First-principles data

Within r2SCAN+rVV10, orthorhombic Cs2AgVSe4 [Fddd, orthorhombic] is found to have a compression modulus of 18 GPa. Within r2SCAN, RhPd4Zn5 [P4/mmm] (remark: metallic, and in good metals electrons carry most of the heat) is found to have an electronic part of the thermal conductivity at 300 K derived from the electrical resistivity via the W–F law of 110 W/(m·K), a K/G of 4.42, a longitudinal elastic wave velocity (vl) of 4.60 km s⁻¹, a vt of 1.92 km s⁻¹, a mean acoustic wave velocity of 2.17 km s⁻¹, a Debye temperature of 269 K and a minimum lattice contribution to the thermal conductivity of 0.82 W/(m·K). Within r2SCAN, tetragonal Sr2AgIn4Ga3 [P-4m2, tetragonal] is found to have a formation energy per atom of -0.41 eV atom⁻¹. LuAuSn [F-43m] was studied in HSE06, where its calculated minimum direct energy gap equals 1.34 eV and its calculated Eg (with SOC) equals 0.00 eV.